First-principles data

According to r2SCAN meta-GGA, caesium zinc phosphate in Pna21 has a per cent change in a-axis length for a unit-cell volume change of 1 per cent of 0.41, a percent change in lattice parameter b per 1% change in volume of 0.37 and a percentage change in lattice constant c for a volume change of 1% of 0.22.

At the r2SCAN meta-GGA level, GeTe in P213 (no spin) shows a density of 5.50 g/cm3 and a cohesive energy E_c of 3.06 eV atom⁻¹. When GeTe (R3m) is measured, the density is 6.14 g/cm³ and the cohesive energy is 589 kJ/mol (heats of formation).

According to r2SCAN meta-GGA, HfTi2Ni4As4 in Pm has a Hf 5d orbital occupancy per atom of 3.3, a mean energy of the filled hafnium 5d states measured from the Fermi level of -3.38 eV, a Ti 3d orbital occupancy per atom of 3.0, a mean energy of the filled titanium 3d states measured from the Fermi level of -2.35 eV, a Ni 3d orbital occupancy per atom of 8.9 and a mean energy of the filled nickel 3d states measured from the Fermi level of -2.37 eV.

According to Boltzmann equation in r²SCAN+rVV10, GeSiB23As23 in P3m1 (temperature: 300) has a ⟨Γ/ω⟩ (phonon BTE, r2SCAN, 300 K) of 0.04 %.

At the r²SCAN+U level, cobalt metaphosphate in C2/c shows an electron density-of-states effective mass of 21 m_0, a N_C (300 K) of 2.3e+21 cm⁻³, a gap to the next-higher conduction band in the same spin channel of 0.00 eV, an effective mass of holes of 17 m_0, a m_h* (DOS) of 10 m_0 and an effective density of states in the valence band at 300 K of 8.5e+20 cm⁻³.

According to vdW-DF, Co2NiCu2Al5 in Cm has an electronic density of states near the Fermi level (within about 0.2 eV) of 0.534 states/eV per atom.

According to r2SCAN meta-GGA, Ba2Ag4SnGe3 in P-4m2 has a dip position in the reflection spectrum of 480 nm and a reflectance at the dip minimum of 34 %.

At the r2SCAN meta-GGA level, La2MgZn4Al3 in P-4m2 shows an interband part of Im ε(ω) at a photon energy of 0.5 eV of 51, an interband part of Im ε(ω) at a photon energy of 0.75 eV of 26, an interband part of Im ε(ω) at a photon energy of 1 eV of 22, an interband part of Im ε(ω) at a photon energy of 1.25 eV of 25, an interband part of Im ε(ω) at a photon energy of 1.5 eV of 24 and an interband part of Im ε(ω) at a photon energy of 2 eV of 25.

At the r²SCAN+U level, Li8CoO6 in P63cm (evaluated at temperature T = 300 K) shows an upper cut-off frequency enclosing 50% of the integrated spectral thermal conductivity κ(ω) for 100 nm grains of 100 cm⁻¹ and an upper cut-off frequency enclosing 90% of the integrated spectral thermal conductivity κ(ω) for 100 nm grains of 217 cm⁻¹.

At the r2SCAN meta-GGA level, Ti5Mn7 in P-3m1 shows an average formation energy E_f for a vacancy set of 1.65 eV.

According to r2SCAN meta-GGA, SnSiGe2 in P-4m2 (-2.25% biaxial strain in the (001) plane) has an out-of-plane strain ε_⊥ for the (001) orientation of 1.692 %.

At the r²SCAN shifted to the HSE06 gap+SOC level, Ag3Bi3ZrSe8 in R-3m shows a refractive index extrapolated to infinite wavelength of 4.21, an ion-clamped dielectric constant of 17.7, a n(589 nm) of 4.78, a long-wavelength Δn of 0.566, a Δn at 589 nm of 0.234 and a lowest photon energy with direct absorption coefficient α_dir ≥ 1 μm⁻¹ of 1.29 eV.

At the HSE06 hybrid DFT level, BaSrZn2Sn2 in P-3m1 shows an average volume per atom of 30.1 A^3/atom.

At the r2SCAN meta-GGA level, MoSi2-type Hf2Cu in I4/mmm shows an unscreened intraband plasma energy of 3.58 eV, a lowest of the three principal unscreened plasma energies of 3.08 eV, a lowest plasmon energy of 15.96 eV, an absorptance averaged over the solar spectrum in the opaque limit of 43 %, a light transmittance τ_v of a 10 nm layer of 22 % and a spectral width of the hyperbolic regime of 0.00 eV.

At the r²SCAN shifted to the HSE06 gap level, CuGaOS in P21/c shows a computed absorption onset energy minus bandgap of 0.03 eV, a lowest photon energy with direct absorption coefficient α_dir ≥ 10 μm⁻¹ of 2.96 eV, an α_direct at λ = 589 nm of 4.1 per μm and a maximum theoretical PV efficiency for a 0.5-micrometer-thick absorber (direct absorption only) of 31.8 %.

According to r²SCAN with hybrid band edges, a TaN0.65O1.52 gate dielectric on GaN (remark: a learned potential made the glass) has a ΔE_v (barrier for holes) of 0.114 eV.

According to r²SCAN+rVV10, Ba6Ag2AuI3 in C2/m has an energy above the convex hull of 12 meV/atom, a cohesive energy E_c of 3.32 eV atom⁻¹, a density of 5.37 g/cm3 and a formation energy E_f calculated with spin–orbit coupling (SOC) of -0.995 eV atom⁻¹.

At the r2SCAN meta-GGA level, VNi2Rh in Pmmn shows a magnetization M of 0.00 μ_B/atom.

At the DFT-LDA level, Ti4Ni4In2BiSb in I-4 shows an average volume per atom of 16.7 A^3/atom.

According to r2SCAN meta-GGA, Y2Pd3Au2 in C2/m has a dip position in the reflection spectrum of 430 nm and a reflectance at the dip minimum of 41 %.

According to r²SCAN+rVV10, amorphous Zr0.84Y0.16Ox (remark: a learned potential made the glass) has a density of 5.50 g/cm3.

At the r2SCAN meta-GGA level, MgHf2Ga9 in P4/mmm shows an average volume per atom of 17.0 A^3/atom.

According to HSE06+BSE, KRb2VO4 in I-42m (external pressure of 2.5 GPa) has a binding energy of the first direct exciton of 3.015 eV and an energy of the first bright exciton of 3.021 eV.

According to r2SCAN meta-GGA, DyOsB4 in Pbam has an average interband ε₂ between 800 and 2500 nm of 20.

At the r2SCAN meta-GGA level, a (111) slab of B2 TiRu in Pm-3m (Ti-terminated, with Ru beneath) shows a work function Φ of 3.38 eV.

According to r²SCAN+SOC, HgCd5O6 in C2/m (remark: The undoped crystal's own electrons and holes change the coefficient by 10 μV/K or more up to 10²¹ per cm³ at 300 K, up to 10²¹ at 600 K and up to 10²¹ at 900 K, and the second set's often at heavier doping and lower temperature too. Those values hang on the overlap, and on giving electrons and holes the same relaxation time. r2SCAN can close a real gap) has a Seebeck coefficient along the most conductive principal axis at 300 K without doping of 35 μV K⁻¹, a Seebeck coefficient along the most conductive principal axis at 600 K without doping of 26 μV K⁻¹, a Seebeck coefficient along the most conductive principal axis at 900 K without doping of 16 μV K⁻¹, a S (undoped, second-best conducting axis, 300 K) of -9 μV K⁻¹, a S (undoped, second-best conducting axis, 600 K) of -20 μV K⁻¹ and a S (undoped, second-best conducting axis, 900 K) of 5 μV K⁻¹.

At the DFT-LDA level, dreyerite (BVO) (ε_[001] = +2.25%, uniaxial) shows a computed VBM–CBM gap of 2.28 eV.

At the SCAN level, Ga substituting for As in Ca3AsP2 in P-62m (1 in 6) (remark: doubtful: it includes the strain energy of another functional's geometry) shows a ΔE_sub of 2.10 eV.

According to HSE06+SOC, conduction electrons in strontium hexafluorotitanate in Fm-3m (remark: The electrons are so heavy that they may hop rather than move in bands, which the calculation assumes) has a S (600 K, doping 1e+18 cm⁻³) of -865 μV K⁻¹, a S (600 K, doping 1e+19 cm⁻³) of -667 μV K⁻¹, a S (600 K, doping 1e+20 cm⁻³) of -468 μV K⁻¹ and a S (600 K, doping 1e+21 cm⁻³) of -268 μV K⁻¹.

At the r2SCAN meta-GGA level, a (01-12) slab of YbAgAl2 in R-3m (remark: on (01−12), nearest to Al) shows an energy of dissociatively adsorbed CH4 with adjacent fragments, using the r²SCAN functional of -0.23 eV.

At the r2SCAN meta-GGA level, a (10-2) slab of Zr9C4O2 in C2/m shows a work function Φ of 3.13 eV.

At the r²SCAN+rVV10 with HSE06 band edges level, a missing selenium atom in TeSe5 in C2 (4c site at fractional coordinates (0.11, 0.61, 0.34), growth optimized for forming this defect) (remark: further charges may be stable) shows a defect formation energy E^f for a mid-gap Fermi level of 1.06 eV.